## Pnma Co2Si(100) on Fm-3m GdSb(100)
r2SCAN+rVV10 results
work of separation: 2.78 J/m²
shortest distance across: 2.47 Å
contact potential: -0.02 eV

## P63/mmc Mg(0001) on P-6m2 NbN(10-11)
r2SCAN+rVV10 results
work of separation: 2.32 J/m²
shortest distance across: 2.42 Å
contact potential: 0.197 eV

## cubic YSe(100)/cubic AgBr(100) junction
r2SCAN+rVV10 results
remark: this method failed a lab check: work of separation
work of separation: 0.97 J/m²

## tetragonal CdZnTe2(100) [zincblende (110)]/wurtz-stannite Cu2MgSiS4(010) junction
r2SCAN+rVV10 results
work of separation: 0.486 J/m²
shortest distance across: 2.64 Å
interface dipole: 0.0298 eV

## tetragonal NdOBr(001)/orthorhombic Zn2SnO4(010) [spinel (110)] junction
r2SCAN+rVV10 results
work of separation: 0.341 J/m²
shortest distance across: 3.06 Å
interface dipole: -0.811 eV

## Cm InGa3N4(010) [wurtzite (11-20)] on P63mc AlN(10-10)
r2SCAN+rVV10 results
work of separation: 1.83 J/m²
shortest distance across: 1.92 Å
interface dipole: 0.0918 eV

## tetragonal MgF2(100)/orthorhombic PbZrO3(011) junction
r2SCAN+rVV10 results
work of separation: 0.947 J/m²
shortest distance across: 2.01 Å
interface dipole: 0.982 eV

## P4/nmm BiOI(001) on F-43m SiGe(110)
r2SCAN+rVV10 results
work of separation: 0.19 J/m²
shortest distance across: 3.54 Å

## zircon-type ZrSiO4(110)/α-SeO2(100) junction
r2SCAN+rVV10 results
work of separation: 0.444 J/m²
shortest distance across: 2.37 Å
interface dipole: 0.756 eV

## CaFe2O4-type SrY2O4(100)/trigonal BiPO4(0001) junction
r2SCAN+rVV10 results
work of separation: 1.73 J/m²
shortest distance across: 2.11 Å
interface dipole: -2.95 eV

## bcc K(110)/cubic AuZn(110) junction
r2SCAN+rVV10 results
work of separation: 1.04 J/m²
shortest distance across: 3.03 Å
contact potential: -2.62 eV

## cubic SrCl2(111)/rhombohedral Al2O3(0001) junction
r2SCAN+rVV10 results
work of separation: 0.765 J/m²
shortest distance across: 2.33 Å
interface dipole: -0.557 eV

## body-centered tetragonal In(101)/hexagonal BaNiO3(10-10) junction
r2SCAN+rVV10 results
remark: this method failed a lab check: work of separation
work of separation: 0.94 J/m²

## trigonal Te(10-10)/rhombohedral RbDyS2(10-14) junction
r2SCAN+rVV10 results
work of separation: 0.35 J/m²
shortest distance across: 2.83 Å
interface dipole: 0.69 eV

## rhombohedral LiPb(11-20)/β-W(110) junction
r2SCAN+rVV10 results
work of separation: 2.51 J/m²
shortest distance across: 2.87 Å
contact potential: -0.88 eV

## cubic Ir(111)/monoclinic Nb2O5(100) junction
r2SCAN+rVV10 results
remark: this method failed a lab check: work of separation
work of separation: 1.69 J/m²

## rhombohedral AlF3(10-11)/hexagonal WSe2(0001) junction
r2SCAN+rVV10 results
work of separation: 0.167 J/m²
shortest distance across: 3.03 Å
interface dipole: 0.143 eV

## orthorhombic NiSi(111)/orthorhombic SiSe2(100) junction
r2SCAN+rVV10 results
remark: this method failed a lab check: work of separation
work of separation: 0.51 J/m²

## hexagonal Zr(0001)/NaTl-type LiGa(111) junction
r2SCAN+rVV10 results
work of separation: 1.95 J/m²
shortest distance across: 2.75 Å
contact potential: 1.22 eV

## orthorhombic CaNb2O4(100)/kesterite Cu2ZnGeTe4(100) junction
r2SCAN+rVV10 results
work of separation: 1.22 J/m²
shortest distance across: 2.64 Å

## cubic ScPd3(110)/hexagonal ZrNi3(10-10) junction
r2SCAN+rVV10 results
work of separation: 3.59 J/m²
shortest distance across: 2.29 Å
contact potential: -0.399 eV

## α-ThSiO4(100)/hexagonal MoTe2(0001) junction
r2SCAN+rVV10 results
work of separation: 0.449 J/m²
shortest distance across: 3.12 Å
interface dipole: 0.217 eV

## P4/mmm CoPt(001) on Pm-3m RuAl(100)
r2SCAN+rVV10 results
work of separation: 4.90 J/m²
shortest distance across: 2.37 Å
contact potential: -0.10 eV

## trigonal SrSb2O6(11-20)/trigonal La2O2Se(0001) junction
r2SCAN+rVV10 results
work of separation: 1.68 J/m²
shortest distance across: 1.96 Å
interface dipole: 1.39 eV

## I41/amd TiO2(112) on Fd-3m Si(100)
r2SCAN+rVV10 results
work of separation: 1.38 J/m²
shortest distance across: 1.70 Å
interface dipole: 0.128 eV

## tetragonal Ti2N(111)/rhombohedral GaF3(10-14) junction
r2SCAN+rVV10 results
remark: this method failed a lab check: work of separation
work of separation: 2.92 J/m²

## hexagonal MoS2(0001)/rhombohedral ZnPdF6(01-12) junction
r2SCAN+rVV10 results
work of separation: 0.293 J/m²
shortest distance across: 2.77 Å
interface dipole: -2.01 eV

## trigonal Ge2Sb2Te5(0001)/GaSe(0001) (P63/mmc) junction
r2SCAN+rVV10 results
work of separation: 0.22 J/m²
shortest distance across: 3.74 Å
interface dipole: 0.07 eV

## bcc Ta(110)/rhombohedral BaTiO3(11-20) junction
r2SCAN+rVV10 results
remark: this method failed a lab check: work of separation
work of separation: 2.20 J/m²

## TaN(10-10) (P-6m2)/tetragonal Ta2B(001) junction
r2SCAN+rVV10 results
work of separation: 4.37 J/m²
shortest distance across: 2.04 Å
contact potential: 0.47 eV

## fcc Cu(100)/triclinic HfZrO4(001) [baddeleyite (001)] junction
r2SCAN+rVV10 results
remark: this method failed a lab check: work of separation
work of separation: 1.30 J/m²

## trigonal SnS2(0001)/cubic ZnSe2(110) junction
r2SCAN+rVV10 results
work of separation: 0.251 J/m²
shortest distance across: 2.89 Å
interface dipole: 0.0450 eV